First-principles data

Calculations on Zr3NbAl2C2 [P-3m1] (P-3m1 atomic arrangement with 17% mixed pairs) with PBEsol+DMFT yield a Sommerfeld coefficient γ of 5.936 mJ/(mol K²). Calculations on Co6PtPd [P4/mmm] with PBEsol+DMFT yield a Sommerfeld coefficient γ of 138.96 mJ/(mol K²). With PBEsol+DMFT, we obtain for BiNiO3 [R3m] a Sommerfeld coefficient γ of 8.855 mJ/(mol K²). Calculations on WRu2Si [P4/mmm] with PBEsol+DMFT yield a Sommerfeld coefficient γ of 5.332 mJ/(mol K²). With PBEsol+DMFT, we obtain for Sc2Ni2Zn [Immm] a Sommerfeld coefficient γ of 8.090 mJ/(mol K²). Calculations on Mo2CrWMn2Al2 [P-4m2] with PBEsol+DMFT yield a Sommerfeld coefficient γ of 53.320 mJ/(mol K²). With PBEsol+DMFT, we obtain for L12 TiNi3 [Pm-3m] a Sommerfeld coefficient γ of 3.484 mJ/(mol K²). With PBEsol+DMFT, we obtain for Y2Ni2Ga [Immm] (-1.5% equibiaxial strain in (001)) a Sommerfeld coefficient γ of 8.630 mJ/(mol K²). With PBEsol+DMFT, we obtain for D019 Fe3Ga (-3% equibiaxial strain in (0001)) a Sommerfeld coefficient γ of 69.24 mJ/(mol K²). With PBEsol+DMFT, we obtain for NbMo3Se7Te [P3m1] (+2% biaxial strain in the (0001) plane, other dimensions held) a Sommerfeld coefficient γ of 8.66 mJ/(mol K²). With PBEsol+DMFT, we obtain for a (10-10)-oriented surface of FeCo5 [P-3m1] (thickness t = 6.8 Å) a Sommerfeld coefficient γ of 108.42 mJ/(mol K²). Calculations on TiFe4In [F-43m] (+1.6% equibiaxial strain in (111)) with PBEsol+DMFT yield a Sommerfeld coefficient γ of 67.38 mJ/(mol K²). With PBEsol+DMFT, we obtain for W2Ti [Cmcm] a Sommerfeld coefficient γ of 6.123 mJ/(mol K²). With PBEsol+DMFT, we obtain for a (001) surface slab of NiPt (thickness ≈ 8 Å) a Sommerfeld coefficient γ of 15.052 mJ/(mol K²). With PBEsol+DMFT, we obtain for HfTiIr [Imma] a Sommerfeld coefficient γ of 5.916 mJ/(mol K²). Calculations on a (010) surface slab of IrCo (film thickness ca. 8 Å, {0001} surface in the underlying hexagonal setting) with PBEsol+DMFT yield a Sommerfeld coefficient γ of 16.202 mJ/(mol K²).